Task: estimate the HLE17 result for vacancy-ordered double perovskite Cs₂SnBr₆ [Fm-3m] (geometry from r2SCAN plus rVV10 nonlocal correlation).
Answer: theoretical smallest direct gap 1.67 eV

Q: What does hybrid DFT (HSE06) give for RhSbS3 [Pnma]?
A: The theoretical smallest direct gap is 1.75 eV, the theoretical band-gap energy (incl. SOC) is 1.23 eV and the theoretical min. direct gap (incl. SOC) is 1.72 eV.